Within SevenNet-0 (machine-learned potential), tetragonal Mo3Rh2Pt in P4/mmm, #123 is found to have an elastic constant C44 of 86.52 GPa, a Poisson's ratio (Hill average) of 0.409, a longitudinal speed of sound in a polycrystal of 5.327 km/s, a transverse speed of sound in a polycrystal of 2.095 km/s and an elastic Debye temperature of 286.1 K.
Within r²SCAN+rVV10, monoclinic AgInTeS in Cc, #9 is found to have a shear modulus of 14.0 GPa, a Young's modulus of 38.4 GPa, a Poisson ratio of 0.37, a density of 5.58 g/cm³, a hydrostatic bulk modulus of 50.2 GPa and a universal anisotropy index of 1.2.
tetragonal CaMn4Si2 in P42/mnm, #136 was studied in r2SCAN, where its mean energy of a set of vacancies equals 1.87 eV.
Within r2SCAN, tetragonal NiRhSi in P4/nmm, #129 is found to have a shear modulus of 79.1 GPa, a Young's modulus of 214 GPa, a Poisson ratio of 0.35, a density of 8.71 g/cm³, a hydrostatic bulk modulus of 235 GPa and a universal anisotropy index of 1.3.
a (201)-oriented tetragonal Hf2NbSi2 surface in P4/mbm, #127 (Si-terminated, with Hf beneath) was studied in r2SCAN, where its tensile surface stress averaged over directions equals 1.8 N/m.
Within r²SCAN with HSE06 band edges, Se vacancy in CuBeGaSe3 in Cm (site 2a at 0.49 0 0.73) is found to have a zero phonon line (hole capture at charge -1) of 1.23 eV, a relaxation energy (hole capture at charge -1) of 0.35 eV, a mean phonon energy (hole capture at charge -1) of 24 meV, an emission peak if radiative (hole capture at charge -1) of 0.88 eV and an emission width at 300 K (hole capture at charge -1) of 0.33 eV.
Within r²SCAN with spin–orbit coupling, triclinic C2H4N8O6 in P-1, #2 is found to have a valence spin splitting of 0.00 meV, a valence spin splitting coefficient α of 0.00 eV Å, a conduction spin splitting of 0.00 meV and a conduction spin splitting coefficient α of 0.00 eV Å.
tetragonal zirconium silicon telluride in P4/nmm, #129 was studied in r²SCAN+rVV10, where its compliances at 0 K (S11 + S12) equals 5.58 1/TPa, its compliances at 0 K (S13) equals -4.37 1/TPa and its compliances at 0 K (S33) equals 34.5 1/TPa.
Within r2SCAN, LaRhP in P213 is found to have a shear modulus of 26.2 GPa, a Young's modulus of 73.1 GPa, a Poisson ratio of 0.40, a density of 7.24 g/cm³, a hydrostatic bulk modulus of 117 GPa and a universal anisotropy index of 1.6.
Within r²SCAN+rVV10, tetragonal ZnFe2Te4 in I-4, #82 is found to have a largest atomic moment of 3.41 μB, a magnetisation of 0.00 T and a lead of parallel spins over the best other order of -361 meV per magnetic atom.
In experiments on SiTe (amorphous), the optical gap is 1.24 eV (mobility edge to mobility edge transition, pump-probe reflectivity). cubic silicon monotelluride in Fm-3m, #225 was studied in HSE06, where its calculated band gap equals 0.00 eV.
monoclinic InGeSiP in Cc, #9 was studied in DD-RSH-CAM with spin-orbit coupling, where its calculated band gap equals 1.24 eV.
Within r2SCAN, orthorhombic La3PtGa3 in Imm2, #44 is found to have a net spin moment (with spin-orbit coupling) of 0.49 μB per formula unit.
Within r²SCAN with HSE06 band edges, interstitial H in Zn2SiO4 in I-42d (in the growth that favours it most) is found to have a formation energy with Fermi level in mid gap of 0.45 eV.
monoclinic CaLaMgTaO6 in P21, #4 was studied in r²SCAN+U, where its density equals 6.47 g/cm³.
Within r2SCAN, La2MgTiO6 in R-3 is found to have a field gradient Vzz (O) of 1.41 ×10²¹ V/m², a field gradient's asymmetry (O) of 0.24, a quadrupole coupling size (O) of 0.873 MHz and a highest NQR line (O) of 0.259 MHz.